tetragonal CuO<sub>2</sub>Rb<sub>5</sub>Te in #123 by HSE06 => lowest Γ-point phonon frequency excluding acoustic modes (imaginary reported as negative) 44.62 cm⁻¹
rhombohedral BBa<sub>2</sub>PPd<sub>6</sub> in #166 by r2SCAN => color coordinate L* 74, a* (CIELAB colour) 5, CIELAB b* 5, chroma (C*<sub>ab</sub>) 7
orthorhombic La<sub>2</sub>O<sub>7</sub>SbSc in #74, T = 600 K by r2SCAN => wavenumber below which modes carry 50% of the heat in a polycrystal with 100 nm grains 75 cm⁻¹, wavenumber below which modes carry 90% of the heat in a polycrystal with 100 nm grains 347 cm⁻¹
CaNi2O4 in Pbcm by r2SCAN+U => d<sub>NN</sub>(Ni–O) 1.87 angstrom, d<sub>NN</sub>(Ca–O) 2.23 angstrom
junction between Ga<sub>0.875</sub>In<sub>0.125</sub>As and GaP<sub>0.1875</sub>As<sub>0.8125</sub> on GaAs(001) by HSE06 + SOC => barrier height for electrons going from Ga0.875In0.125As to GaP0.1875As0.8125 0.249 eV, barrier height for holes going from Ga0.875In0.125As to GaP0.1875As0.8125 0.121 eV, calculated E<sub>g</sub>(Ga0.875In0.125As) 1.09 eV, calculated E<sub>g</sub>(GaP0.1875As0.8125) 1.46 eV
orthorhombic Ag<sub>2</sub>CdS<sub>4</sub>Si in #31, missing silicon atom (VSi) by HSE06 (remark: further charges may be stable) => (+/2+) double donor level above the valence band 0.78 eV, (+/2+) double donor level below the conduction band 1.43 eV, (0/+) donor level above the valence band 0.87 eV, (0/+) donor level below the conduction band 1.33 eV, (2−/0) transition level above the valence band 1.14 eV, (2−/0) transition level below the conduction band 1.06 eV
monoclinic Na<sub>2</sub>O<sub>5</sub>Si<sub>2</sub> in #14 by r2SCAN => formation enthalpy -2.73 eV atom⁻¹ [lab value: formation enthalpy = -2473.6 kJ/mol (monoclinic, 298 K)]
thenardite-type Ag<sub>2</sub>O<sub>4</sub>S by GW (G0W0 from r2SCAN) => VBM quasiparticle weight Z 0.79, spectral weight of the quasiparticle peak at the CBM 0.84
tetragonal CsHgO<sub>2</sub>Rb in #107 by LAK => V/N 27.1 Å3/atom
monoclinic As<sub>3</sub>Be<sub>2</sub>PSi<sub>2</sub>(11-1) in #5, SiAs-terminated, with BeAs beneath, from the bulk band edges by HSE06 => surface electron affinity χ 4.08 eV
tetragonal Ag<sub>3</sub>Au<sub>4</sub>Cu in #139 by r2SCAN (remark: metallic, and in good metals electrons carry most of the heat) => Pugh ratio (K/G) 4.72, P-wave velocity V<sub>P</sub> 3.42 km s⁻¹, v<sub>t</sub> 1.39 km s⁻¹, average sound velocity 1.57 km s⁻¹, θ<sub>D</sub> 183 K, minimal lattice thermal conductivity (k<sub>min</sub>) 0.53 W/m-K
monoclinic AsFeU in #12 by r2SCAN => DOS at E<sub>F</sub> 0.074 per eV per atom
rhombohedral BiSeY<sub>2</sub> in #166 by r2SCAN+rVV10 => V/N 27.2 Å3/atom
trigonal N<sub>2</sub>Sc<sub>3</sub> in #164 by PBEsol => stiffness matrix element C33 231.9 GPa, stiffness matrix element C44 46.81 GPa, free-carrier plasma energy averaged over all directions 3.400 eV, bare in-plane plasma frequency ω<sub>p</sub>,ab 4.029 eV, Drude plasma frequency for light polarized along c 1.486 eV, (ρλ)_avg over directions 19.31 10⁻¹⁶ Ω m²
ThNCl in P4/nmm, at 600 K by r2SCAN => cubic anharmonicity of the forces at classical thermal amplitudes as a percentage of the harmonic term 16, percentage contribution of four-phonon processes to the scattering of heat-carrying phonons 16, percent of lattice heat conduction due to interband phonon tunneling 5
orthorhombic MgO<sub>5</sub>Sn<sub>2</sub> in #63, missing magnesium atom (VMg), Δμ at the growth limit of lowest defect ΔH<sub>f</sub> by r2SCAN with HSE06 band edges => formation energy at the VBM for charge state +3 2.21 eV, formation energy at the VBM for charge state +1 2.53 eV, formation energy at the VBM for charge state 0 4.10 eV, formation energy at the VBM for charge state -1 5.68 eV, formation energy at the VBM for charge state -2 8.32 eV
RbSnVBr6 in P312 by r2SCAN+U+rVV10 => energy above the convex hull 73 meV per atom, crystal density 3.86 g/cm^3, SOC-corrected formation energy -1.163 eV atom⁻¹
hexagonal InLu<sub>2</sub> in #194, cell parameters taken from Y<sub>2</sub>In by r2SCAN => DOS near E<sub>F</sub> (about ±0.2 eV) 1.031 states/eV per atom
monoclinic C<sub>2</sub>MgO<sub>4</sub> in #14, nitrogen substitutional on oxygen (NO) by r2SCAN, against HSE06's band edges => donor level below the CBM 2.65 eV, acceptor ionization energy ΔE<sub>A</sub> from the valence band edge 2.65 eV, depth of the deepest energy level introduced by nitrogen 2.65 eV
monoclinic CNbZr<sub>3</sub>(010) in #12 by r2SCAN => work function Φ 3.90 eV
palmierite-type Ba<sub>3</sub>V<sub>2</sub>O<sub>8</sub> (01-12) with a sulvanite-type Cu<sub>3</sub>VSe<sub>4</sub> (110) overlayer by r2SCAN+rVV10 => d<sub>min</sub> (film–substrate) 1.84 angstrom
BaPd2Si2 in Cmcm by r2SCAN => critical temperature T<sub>c</sub> (Coulomb pseudopotential μ* = 0.10) 0.00 K, critical temperature T<sub>c</sub> (Coulomb pseudopotential μ* = 0.16) 0.00 K
Fm-3m Mg2Sn(110) on P42/mnm ZnF2(110) by r2SCAN+rVV10 with HSE06 band edges => barrier height for holes going from Mg<sub>2</sub>Sn to ZnF<sub>2</sub> 6.15 eV, barrier height for electrons going from ZnF<sub>2</sub> to Mg<sub>2</sub>Sn 0.04 eV
BaSr2Ag in Pnma by r2SCAN => Sr quadrupolar coupling magnitude 17.7 MHz, highest zero-field quadrupole resonance frequency of the Sr nuclei 2.79 MHz, EFG tensor eigenvalue V<sub>zz</sub> for Ag 5.80 ×10²¹ V/m², Ag quadrupolar asymmetry parameter η<sub>Q</sub> 0.52